According to DFT (r2SCAN), Ta substituting for Ti in ZrTi2Te6 (P-31m) (1 in 6) (remark: doubtful: it includes the strain energy of another functional's geometry) has a substitution energy of 1.34 eV.
According to SevenNet-0 (machine-learned potential), substitutional sulfur on the nitrogen site (S$_{\mathrm{N}}$) (next to 4 Hf, 1 Mo and 1 Ti) in orthorhombic Hf$_{2}$TiMoN$_{2}$ (Amm2) (1 in 8) has a substitution energy of 1.66 eV.
According to rVV10, substitutional iridium on the ruthenium site (Ir$_{\mathrm{Ru}}$) in tetragonal Ru$_{2}$ZnO$_{6}$ (P4$_{2}$/mnm) (1 in 8) (remark: doubtful: it includes the strain energy of another functional's geometry) has a substitution energy of 0.77 eV.
At the MACE-MPA-0 (machine-learned potential) level, Mn substituting for Ti (5-fold site) in Ti2Ge (P4/nmm) (1 in 16) shows a substitution energy of 1.56 eV.
At the vdW-DF2 level, Zn substituting for Cu in Cu3SbS4 (P-43m) (1 in 12) (remark: doubtful: it includes the strain energy of another functional's geometry) shows a substitution energy of -1.30 eV.
At the DFT (PBEsol) level, Hg substituting for Zn (8-fold site) in Sr2Ag4Zn3In (C222) (1 in 9) shows a substitution energy of -0.32 eV.
At the hybrid DFT (HSE06) level, substitutional cadmium on the scandium site (Cd$_{\mathrm{Sc}}$) in cubic MgScNiCu (F$\bar{4}$3m) (1 in 8) shows a substitution energy of 0.88 eV.
According to DFT (PBEsol), substitutional carbon on the nitrogen site (C$_{\mathrm{N}}$) (next to 2 Nb and 4 Zr) in tetragonal Zr$_{2}$TiNb$_{2}$N$_{5}$ (I4mm) (1 in 25) has a substitution energy of 1.66 eV.
At the hybrid DFT (HSE06) level, gallium replacing germanium in stannite-type ZnCu2GeS4 (1 of 5 replaced) (remark: doubtful: it includes the strain energy of another functional's geometry) shows a substitution energy of -0.27 eV.